DFT results

We ran DFT-PBEsol on Sn$_{2}$CoCdO$_{6}$ (R3, no. 146) and found that its calculated energy gap is 0.00 eV.